We ran DFT-r2SCAN on ReCoNi$_{2}$ (Cmcm, No. 63) and found that its magnetic moment is 0.00 μB/formula unit.

When MnFePd3Ni3 (Pmmm) is calculated with DFT-r2SCAN (remark: another spin order may be lower), the magnetic moment is 10.30 μB/formula unit.

We ran DFT-r2SCAN on Li3CuV4O12 (C2) and found that its magnetic moment is 0.00 μB per formula unit.

When MgIrGa$_{2}$ (P4$_{2}$/mnm, No. 136) is calculated with DFT-PBE, the M$_{tot}$ per f.u. is 0.00 μB.

When SrGe3 (I4/mmm) is calculated with r²SCAN+rVV10, the M$_{tot}$ per f.u. is 0.00 μB.

We ran DFT-r2SCAN on cuprous oxide (Cu$_{2}$O) (Pn$\bar{3}$m, No. 224) and found that its net magnetic moment is 0.00 μB/formula unit.

When Li$_{4}$Co$_{3}$TeO$_{8}$ (R$\bar{3}$m, No. 166) is calculated with DFT-r2SCAN (remark: another spin order may be lower), the total spin moment is 9.01 μB per formula unit.

We ran DFT (LDA) on Ti$_{3}$V$_{3}$GeSi$_{2}$ (P$\bar{6}$, No. 174) and found that its total spin moment is 0.00 μB/formula unit.

When BaSiBi$_{2}$ (P$\bar{1}$, No. 2) is calculated with DFT-r2SCAN (remark: the magnetic order is undecided), the magnetic moment is 0.05 μB per formula unit.

We ran DFT-r2SCAN on Ti$_{2}$NbHgB$_{4}$ (P$\bar{6}$m2, No. 187) and found that its M$_{tot}$ per f.u. is 0.00 μB.

When BaSr$_{3}$O$_{4}$ (Pm$\bar{3}$m, No. 221) is calculated with r²SCAN+rVV10, the total magnetic moment per formula unit is 0.00 μB.

When LiLaOTe (P4/nmm, No. 129) is calculated with DFT-r2SCAN, the total magnetic moment is 0.00 μB per formula unit.